Calculated properties

crystal, symmetry, functional, result
W3Nb, No. 221, DFT (PBE), average volume per atom 17.0 Å^3/atom
K2NiRuH6, Fm-3m, r2SCAN+rVV10, largest local moment 1.29 Bohr magnetons; net magnetization 0.00 T; magnetic energy difference ΔE = E_other − EFM (lowest-energy other order) -119.2 meV per magnetic atom